Simulation summary

We ran DFT (PBEsol) on AlNbTi (#74) and found that its conventional cell volume (12 atoms) is 197.4 Å³.
When AlGa<sub>2</sub>In (#166) is calculated with r2SCAN meta-GGA, the conventional cell volume (hexagonal axes) is 235.9 Å³ and the number of formula units Z is 3.
We ran r2SCAN+rVV10 on KLaRuSi (#129) and found that its conventional cell volume is 267.9 Å³, its number of atoms in the cell is 8 and its volume per atom is 33.49 Å³.
When ordered Cd<sub>0.5</sub>Zn<sub>0.5</sub>SnO<sub>2</sub> (#65) is calculated with DFT-LDA, the conventional cell volume (16 atoms) is 218.5 Å³.
We ran rev-vdW-DF2 on ReTe<sub>2</sub> (#160) and found that its conventional cell volume (hexagonal axes) is 234.1 Å³ and its number of atoms in the cell is 9.
When BaHfAs2 (R-3m) is calculated with DFT-LDA, the conventional cell volume (hexagonal axes, Z = 3) is 300.2 Å³.
We ran PET-OMat-S (machine-learned potential) on Co2Si (P63/mmc) and found that its conventional cell volume (Z = 2) is 64.19 Å³.
We ran r2SCAN meta-GGA on h-Fe<sub>3</sub>O<sub>4</sub> (#63) and found that its conventional cell volume (28 atoms) is 269.1 Å³.